Simulation summary

Task: estimate the r2SCAN with HSE06 band edges result for F on S's site in Ag2MgGeS4 (I-4) (remark: further charges may be stable).
Answer: (-1/+1) charge transition level above the VBM 1.56 eV and (-1/+1) charge transition level below the CBM 0.86 eV

Q: What does hybrid DFT (HSE06) give for interstitial H in MgCdZn2Te4 (I-42m)?
A: The (-1/+1) charge transition level above the VBM is 1.17 eV and the (-1/+1) charge transition level below the CBM is 1.06 eV.

Q: What does r2SCAN+rVV10 with HSE06 band edges give for mercury-site dysprosium (Dy(Hg)) in Hg₂ZnTe₃ (Cc, No. 9) (crystallographic site 4a located at 0, 0.08, 0) (remark: 4f levels left out)?
A: The (0/+1) charge transition level above the VBM is 0.66 eV and the donor ionization energy (0/+1) is 0.00 eV.

Q: What does r2SCAN+rVV10 with HSE06 band edges give for tellurium-site nitrogen (N(Te)) in AgCuZnSiTe₄ (I4̄, No. 82)?
A: The acceptor ionization energy (-1/0) is 0.04 eV and the (-1/0) charge transition level below the CBM is 0.94 eV.

Q: What does DFT (r2SCAN) give for oxygen-site nitrogen paired with lanthanum-site yttrium (N(O)–Y(La)) in A-La₂O₃ (remark: the host may rearrange around N_O–Y_La(+3); the host may rearrange around N_O–Y_La(+2))?
A: The (+2/+3) charge transition level above the VBM is 0.99 eV.

Task: estimate the r2SCAN+rVV10 with HSE06 band edges result for sulfur-site bromine (Br(S)) in 1T-PtS₂.
Answer: (0/+1) charge transition level above the VBM 0.98 eV and donor ionization energy (0/+1) 0.24 eV

Q: What does DD-RSH-CAM give for an oxygen self-interstitial (Oᵢ) in CaSiO₃-walstromite?
A: The (+1/+2) charge transition level above the VBM is 1.90 eV, the (+1/+2) charge transition level below the CBM is 6.97 eV, the (0/+1) charge transition level above the VBM is 2.72 eV, the donor ionization energy (0/+1) is 6.15 eV, the acceptor ionization energy (-1/0) is 4.54 eV and the (-1/0) charge transition level below the CBM is 4.33 eV.

Q: What does r2SCAN+rVV10 with HSE06 band edges give for C on As's site in Cd2GeSiAs4 (I-4)?
A: The acceptor ionization energy (-1/0) is 0.02 eV and the (-1/0) charge transition level below the CBM is 0.99 eV.

Q: What does hybrid DFT (HSE06) give for bismuth-site zirconium (Zr(Bi)) in orthorhombic Bi₂Se₃ (Wyck. 4c, x/a = 0.01, y/b = 0.25, z/c = 0.17)?
A: The (+1/+2) charge transition level above the VBM is 0.16 eV, the (+1/+2) charge transition level below the CBM is 1.37 eV, the (0/+1) charge transition level above the VBM is 1.53 eV and the donor ionization energy (0/+1) is 0.00 eV.

Task: estimate the r2SCAN with HSE06 band edges result for a nitrogen vacancy defect (Vac(N)) in InAl₃N₄ (Cm, No. 8) (crystallographic site 2a located at 0.42, 0, 0.73) (remark: further charges may be stable).
Answer: (+1/+2) charge transition level above the VBM 0.13 eV, (+1/+2) charge transition level below the CBM 3.37 eV, (0/+1) charge transition level above the VBM 3.46 eV and donor ionization energy (0/+1) 0.04 eV

Q: What does DD-RSH-CAM give for interstitial Be in MgBe2S3 (Cc)?
A: The (0/+2) charge transition level above the VBM is 3.76 eV, the (0/+2) charge transition level below the CBM is 1.12 eV, the acceptor ionization energy (-1/0) is 4.22 eV, the (-1/0) charge transition level below the CBM is 0.65 eV, the (-2/-1) charge transition level above the VBM is 4.50 eV and the (-2/-1) charge transition level below the CBM is 0.37 eV.

Task: estimate the hybrid DFT (HSE06) result for Sb on Ga's site in Sr2GaSbO6 (I4/m) (remark: further charges may be stable).
Answer: (+1/+2) charge transition level above the VBM 3.18 eV, (+1/+2) charge transition level below the CBM 0.05 eV, (0/+1) charge transition level above the VBM 3.22 eV and donor ionization energy (0/+1) 0.01 eV

Q: What does hybrid DFT (HSE06) give for a silver vacancy defect (Vac(Ag)) in Ag₂In₂TeSe₃ (C2, No. 5)?
A: The acceptor ionization energy (-1/0) is 0.05 eV and the (-1/0) charge transition level below the CBM is 0.88 eV.

Task: estimate the DFT (r2SCAN) result for boron-site magnesium (Mg(B)) in h-BN.
Answer: (0/+1) charge transition level above the VBM 0.57 eV and acceptor ionization energy (-1/0) 1.53 eV

Q: What does hybrid DFT (HSE06) give for N on O's site in Sn(SeO3)2 (P21/c) (site 4e at 0.35 0.65 0.58)?
A: The (+2/+3) charge transition level above the VBM is 0.81 eV, the (+2/+3) charge transition level below the CBM is 4.14 eV, the (+1/+2) charge transition level above the VBM is 1.32 eV, the (+1/+2) charge transition level below the CBM is 3.63 eV, the (0/+1) charge transition level above the VBM is 1.63 eV and the donor ionization energy (0/+1) is 3.32 eV.

Task: estimate the hybrid DFT (HSE06) result for aluminum-site magnesium paired with aluminum-site silicon (Mg(Al)–Si(Al)) in alpha-Al₂O₃ (remark: some electrons of Mg_Al–Si_Al(-4) may be the host's own).
Answer: (-4/-2) charge transition level above the VBM 8.07 eV and (-4/-2) charge transition level below the CBM 0.03 eV

Task: estimate the DD-RSH-CAM result for phosphorus-site carbon (C(P)) in CdGaPS (R3m, No. 160).
Answer: acceptor ionization energy (-1/0) 0.06 eV and (-1/0) charge transition level below the CBM 2.31 eV

Q: What does DD-RSH-CAM give for sulfur-site fluorine (F(S)) in ottemannite Sn₂S₃ (Pnma, No. 62) (Wyck. 4c, x/a = 0.28, y/b = 0.25, z/c = 0.71)?
A: The (-1/+1) charge transition level above the VBM is 0.96 eV and the (-1/+1) charge transition level below the CBM is 0.51 eV.

Task: estimate the r2SCAN with HSE06 band edges result for silicon-site antimony (Sb(Si)) in β-Si₃N₄.
Answer: (-1/+1) charge transition level above the VBM 2.87 eV, (-1/+1) charge transition level below the CBM 2.90 eV, (-2/-1) charge transition level above the VBM 5.06 eV, (-2/-1) charge transition level below the CBM 0.71 eV, (-3/-2) charge transition level above the VBM 5.22 eV and (-3/-2) charge transition level below the CBM 0.55 eV

Q: What does hybrid DFT (HSE06) give for a fluorine self-interstitial (Fᵢ) in β-BaAlF₅?
A: The (0/+1) charge transition level above the VBM is 0.75 eV, the donor ionization energy (0/+1) is 8.92 eV, the acceptor ionization energy (-1/0) is 2.70 eV and the (-1/0) charge transition level below the CBM is 6.97 eV.

Q: What does r2SCAN with HSE06 band edges give for the hydrogen interstitial (Hᵢ) in bridgmanite (MgSiO₃)?
A: The (-1/+1) charge transition level above the VBM is 6.03 eV and the (-1/+1) charge transition level below the CBM is 1.91 eV.

Q: What does hybrid DFT (HSE06) give for Ga vacancy in CaGa2O4 (Pna21) (site 4a at 0.15 0.24 0.35)?
A: The (-3/-1) charge transition level above the VBM is 2.62 eV and the (-3/-1) charge transition level below the CBM is 2.25 eV.

Q: What does hybrid DFT (HSE06) give for interstitial Se in La2O2Se (P-3m1)?
A: The (-2/0) charge transition level above the VBM is 1.52 eV and the (-2/0) charge transition level below the CBM is 1.86 eV.

Q: What does hybrid DFT (HSE06) give for interstitial Lu in NaLuS2 (R-3m) (remark: further charges may be stable)?
A: The (+1/+2) charge transition level above the VBM is 2.78 eV and the (+1/+2) charge transition level below the CBM is 0.50 eV.